DFT results

Crystal  Space group  System  Method  Result
trigonal Mg4RhNiAuAg  #156  3 + 3 superlattice  r2SCAN meta-GGA  density 7.381 g/cc; nearest-neighbor distance averaged over all atoms 2.670 angstrom; lattice parameter along the a axis 4.464 angstrom; c-axis length 22.04 angstrom; mean bond length at the Au site for 14-fold coordination 2.954 angstrom; mean bond length at the Ni site for 14-fold coordination 2.893 angstrom
rhombohedral Cs10Mo6N15 (cesium molybdenum nitride)  #167  -  r2SCAN meta-GGA  density 4.90 g/cc; ΔE vs. competing phases -61 meV per atom; cohesion energy 4.23 eV per atom; electronic density of states at the Fermi level N(EF) 0.20 per eV per atom